Calculated properties

Q: What does r²SCAN+rVV10 give for hexagonal Ba2Sr3As3 [P6_3/mcm]?
A: The ΔE_f is -1.27 eV/atom.

Q: What does DFT-r2SCAN give for tetragonal NiAuAl [I4mm]?
A: The Al quadrupolar coupling magnitude is 3.58 MHz and the max. NQR freq. (Al) is 1.07 MHz.

Task: estimate the DFT-PBEsol result for Ba2InAuAs2 [P-6m2].
Answer: electronic DOS in a window of about ±0.2 eV centered on the Fermi energy 0.600 states/eV per atom

Task: estimate the DFT-r2SCAN result for Y3MgN [Pmmm].
Answer: Y 4d electron count per atom (filled states) 2.0, Y 4d-band center vs. E_F (occupied states) -1.46 eV, N 2p electron count per atom (filled states) 4.1 and N 2p-band center vs. E_F (occupied states) -3.73 eV

Task: estimate the r²SCAN+rVV10 result for the R3m NiS (02-21)/Fd-3m Ge (110) interface.
Answer: minimum distance across the interface d_min 2.31 Å and interface dipole barrier 0.70 eV

Q: What does DFT-r2SCAN give for Zn2Ge5N8 [P-42m]?
A: The ΔE_f is -0.15 eV/atom.

Task: estimate the r²SCAN+rVV10 result for the I4/mmm Pt2Si (100)/Fm-3m SrSe (100) interface.
Answer: minimum distance across the interface d_min 2.64 Å and interface dipole barrier 2.13 eV

Task: estimate the DFT-PBEsol result for V4Cr [R-3m] (+0.75% shear strain between [11-20] and [0001]).
Answer: electronic DOS in a window of about ±0.2 eV centered on the Fermi energy 1.367 states/eV per atom, strain-induced change in total energy 0.191 meV atom⁻¹ and shear stress 0.608 GPa

Q: What does DFT-HSE06 give for rhombohedral Na2CaPbF6 [R3]?
A: The calculated min. direct gap is 6.17 eV, the calculated band gap with SOC is 5.79 eV and the calculated minimum vertical band gap in the presence of SOC is 5.79 eV.

Q: What does PET-OMat-S (machine-learned potential) give for trigonal Ta2MoSe4Te2 [P3m1] (remark: doubtful: it includes the strain energy of another functional's geometry)?
A: The ΔE_f is -0.63 eV/atom.

Q: What does DFT-r2SCAN give for rhombohedral CdInPSe [R3m]?
A: The BTE-calculated LTC along the a axis at 300 K using r2SCAN is 11.08 W/m-K, the lattice contribution to the thermal conductivity along b at 300 K (Boltzmann transport, r2SCAN meta-GGA) is 11.08 W/m-K, the lattice contribution to the c-axis thermal conductivity at 300 K from Boltzmann transport theory at the r2SCAN level is 9.82 W/m-K, the thermal-conductivity-weighted median phonon mean free path at 300 K from r2SCAN BTE calculations is 167.9 nm, the isotopically pure average lattice thermal conductivity at 300 K (r2SCAN, BTE) is 10.84 W/m-K and the four-phonon scattering rate of heat-carrying phonons normalized to their total rate at 300 K (Boltzmann equation, r2SCAN functional) is 19.4 %.

Q: What does PBE0 give for the nitrogen–strontium complex (N(O)–Sr(La)) in rhombohedral LAO?
A: The E_b (N(O) (q = +4) + Sr(La) (q = -1) ⇌ (N(O)–Sr(La)) (q = +3), energy released on pairing) is 0.69 eV, the E_b (N(O) (q = +3) + Sr(La) (q = -1) ⇌ (N(O)–Sr(La)) (q = +2), energy released on pairing) is 0.51 eV, the E_b (N(O) (q = 0) + Sr(La) (q = -1) ⇌ (N(O)–Sr(La)) (q = -1), energy released on pairing) is 0.01 eV and the E_b (N(O) (q = -1) + Sr(La) (q = -1) ⇌ (N(O)–Sr(La)) (q = -2), energy released on pairing) is -0.22 eV.

Q: What does DFT-r2SCAN give for tetragonal ScHf4Zn5 [P4/mmm]?
A: The cell parameter a is 3.278 Å, the lattice constant c is 16.54 Å, the calculated density is 10.14 g/cm^3, the mean NN distance is 2.846 Å and the shortest nearest-neighbor distance is 2.841 Å.

Q: What does DFT-r2SCAN give for monoclinic CaScAlSiO6 [P2_1/c]?
A: The calculated electronic band gap is 5.56 eV.

Q: What does HSE06 + spin-orbit coupling give for mobile electrons in cubic tin diselenide [Fd-3m]?
A: The Seebeck coefficient at 600 K and a carrier concentration of 1e+18 cm⁻³ is -545 uV/K, the Seebeck coefficient at 600 K and a carrier concentration of 1e+19 cm⁻³ is -349 uV/K, the Seebeck coefficient at 600 K and a carrier concentration of 1e+20 cm⁻³ is -166 uV/K and the Seebeck coefficient at 600 K and a carrier concentration of 1e+21 cm⁻³ is -46 uV/K.

Q: What does DFT-r2SCAN give for tetragonal Pt3Ge [I4/mcm]?
A: The magnetization M is 0.00 μB/atom.